Simulation summary

Calculations on Hg1 Ti1 (P4/mmm) with DFT-r2SCAN yield a volume of the conventional unit cell (2 atoms) of 37.13 Å³.

Calculations on Ce1 Pa1 Te4 (Imm2) with r2SCAN+rVV10 yield a volume of the conventional unit cell of 376.4 Å³, a number of formula units Z of 2 and a volume per atom of 31.37 Å³.

With PET-OMat-S (machine-learned potential), we obtain for O1 Sr2 Te1 (P4/nmm) a volume of the conventional unit cell of 222.1 Å³ and a number of atoms in the cell of 8.

Calculations on Al4 Fe16 Ge3 O32 (P1) with DFT-HSE06 yield a volume of the conventional unit cell of 573.6 Å³ and a number of formula units Z of 1.

With DFT-HSE06, we obtain for Au3 F5 H1 Li3 (Cm) a volume of the conventional unit cell of 296.6 Å³ and a number of formula units Z of 2.

Calculations on Al1 As6 In5 (P31m) with DFT-r2SCAN yield a volume of the conventional unit cell (Z = 1) of 329.1 Å³.

Calculations on Cl6 Cr2 Cs1 Rb1 (Cc) with r2SCAN+rVV10 yield a volume of the conventional unit cell of 1058 Å³ and a number of atoms in the cell of 40.

With DFT-PBEsol, we obtain for zirconium monosulfide (ZrS) (P4/nmm) a volume of the conventional unit cell (Z = 2) of 69.12 Å³.

With DFT-PBE, we obtain for La3RuAl2O9 (P4/mmm) a volume of the conventional unit cell (Z = 1) of 174.4 Å³.

With vdW-DF-cx, we obtain for Eu1 Ge3 Ir1 (I4mm) a volume of the conventional unit cell of 193.8 Å³ and a number of formula units Z of 2.

With HISS, we obtain for Co1 Cu1 W1 (Imm2) a volume of the conventional unit cell of 72.78 Å³ and a number of formula units Z of 2.

With rVV10, we obtain for C₄H₈N₁₀S₈ (P-1) a volume of the conventional unit cell of 407.5 Å³, a number of formula units Z of 1 and a volume per atom of 13.58 Å³.